{"compound": "tetragonal Pd2YO4", "space_group": "No. 88", "method": "PBEsol+DMFT at 600 K, paramagnetic", "mass enhancement by DMFT": 1.2, "electronic heat capacity coefficient γ by DMFT, per formula unit [mJ/(mol K²)]": 3.1, "largest instantaneous local moment along one axis by DMFT [μB]": 1.03, "paramagnet's largest lasting local moment along one axis by DMFT [μB]": 0.1, "paramagnet's gap by DMFT [eV]": 0.0}
{"compound": "cubic AuScSi", "space_group": "No. 216", "method": "PBEsol", "lowest optical phonon at the zone centre (negative if imaginary) [cm⁻¹]": 220.1, "mean lattice thermal conductivity at 300 K [W/(m K)]": 13.27, "mean lattice thermal conductivity at 300 K with a single isotope of each element [W/(m K)]": 13.37}